At the r2SCAN level, the (310) surface of Zr-Pt-In compound Zr5Pt2In4 [Pnnm] shows a surface energy σ of 1.49 J m⁻².
At the r²SCAN+rVV10 level, KNaOsCl6 [P312] shows a K-site V_zz of -0.67 ×10²¹ V/m², an EFG asymmetry parameter η at the K site of 0.26, a modulus of the potassium nuclear quadrupole coupling e²Qq/h of 0.973 MHz, a highest ν_NQR(K) of 0.492 MHz, a Na-site V_zz of 0.43 ×10²¹ V/m² and an EFG asymmetry parameter η at the Na site of 0.23.
According to r²SCAN+rVV10, Im-3m Nb(100) on R-3m Ba3Nb2O8(01-12) has a minimum atom–atom distance between film and substrate of 1.96 angstrom and an interface dipole potential step ΔV of 1.44 eV.
According to r²SCAN with HSE06 band edges, V on Ga's site in ZnInGaO4 [R3m] has a zero-phonon line energy E_ZPL for capture of a hole by the defect with charge +1 of 1.70 eV, a lattice relaxation energy for hole capture by the +1 charge state of 0.77 eV, a mean phonon energy of the q → q + 1 hole-capture transition with q = +1 of 76 meV, a lower bound on the Huang–Rhys factor S for hole capture in charge state +1 of 10.2, a classical hole capture barrier from the configuration coordinate diagram (initial charge +1) of 0.28 eV and an emission maximum assuming radiative hole capture by a center of charge +1 of 0.93 eV.
According to r2SCAN, the Hf-Co-Rh-Pt compound HfCoRhPt [Pmmm] has a Pt 5d electron count per atom (filled states) of 8.9 and a centre of gravity of the occupied Pt 5d states with respect to the Fermi energy of -3.95 eV.
At the r²SCAN+U level, La3CeCu2O8 [P4mm] shows a net magnetization of 0.02 μB/atom.
According to B3LYP, cubic diamond (C) has a computed energy gap of 5.98 eV. In experiments on it, the band gap is 5.5 eV (diamond, 300 K).
According to r²SCAN with hybrid band edges, Hf0.7In0.3O1.85 on top of 4H-SiC (remark: a learned potential made the glass; this method failed a lab check: barrier for electrons) has a CBO (Hf0.7In0.3O1.85 relative to 4H-SiC) of -0.441 eV.
At the r2SCAN level, the barium bismuth scandium oxide Ba3BiSc2O9 [P-3m1] shows a shortest Bi–O bond length of 2.09 angstrom, a shortest Sc–O bond length of 2.09 angstrom and a shortest Ba–O bond length of 2.94 angstrom.
At the r²SCAN+rVV10 level, the potassium thallium indium bromide K3Tl4InBr8 [R-3m] shows a shortest K–Br bond length of 3.25 angstrom, a shortest In–Br bond length of 3.28 angstrom and a shortest Tl–Br bond length of 3.30 angstrom.
At the r²SCAN+U level, MnVF5·2H2O [Imma] shows an average on-site harmonic force constant for manganese of 158 N/m, an average on-site harmonic force constant for vanadium of 410 N/m, an average on-site harmonic force constant for oxygen of 592 N/m, an average on-site harmonic force constant for hydrogen of 279 N/m and an average on-site harmonic force constant for fluorine of 119 N/m.
According to r2SCAN, the zirconium titanium indium nitride Zr4Ti2In3N3 [C2/c] has a Ti-site V_zz of 1.55 ×10²¹ V/m², an EFG asymmetry parameter η at the Ti site of 0.38, a modulus of the titanium nuclear quadrupole coupling e²Qq/h of 9.25 MHz and a highest ν_NQR(Ti) of 1.95 MHz.
At the r2SCAN level, the copper tantalum oxide CuTaO3 [R-3] shows a CBM effective mass of 2.30 m0.
According to r²SCAN+U, the lithium lead copper fluoride Li4PbCu3F12 [Im-3] has a mean Li Bader volume of 2.8 Å³, a mean Pb Bader volume of 17.9 Å³, a mean Cu Bader volume of 9.9 Å³ and a mean F Bader volume of 12.3 Å³.
According to vdW-DF2, CdGaPSe [R3m] has a lowest optical phonon frequency at Γ (imaginary shown as negative) of 45.60 cm^-1.
According to r2SCAN, the Cs-K-Cd-Sn compound Cs3KCd2Sn2 [Pm] has a CBM effective mass of 0.78 m0.